{"compound": "orthorhombic ordered Hf0.5Ti0.5W7", "space_group": "Cmmm", "method": "r2SCAN", "ΔH_f [eV atom⁻¹]": -0.01}
{"compound": "trigonal Ta4Cr2C3", "space_group": "P3m1", "method": "r2SCAN+rVV10", "ΔH_f [eV atom⁻¹]": -0.40}
{"compound": "hexagonal WNb5C6", "space_group": "P-6m2", "method": "SevenNet-l3i5 (machine-learned potential)", "ΔH_f [eV atom⁻¹]": -0.08}
{"compound": "Rh3P3I5Br", "space_group": "P31m", "method": "vdW-DF2", "ΔH_f [eV atom⁻¹]": -0.47}
{"compound": "monoclinic SrAg2Te2", "space_group": "C2/c", "method": "r2SCAN", "ΔH_f [eV atom⁻¹]": -0.81}
{"compound": "rhombohedral BiPSe3", "space_group": "R3c", "method": "r2SCAN", "ΔH_f [eV atom⁻¹]": -0.18}
{"compound": "tetragonal SnMg4O5", "space_group": "I4/mmm", "method": "MACE-MPA-0 (machine-learned potential)", "ΔH_f [eV atom⁻¹]": -2.25}
{"compound": "monoclinic Cs2Ag2Cu2TaVTe8", "space_group": "P21", "method": "r2SCAN+rVV10", "ΔH_f [eV atom⁻¹]": -0.53}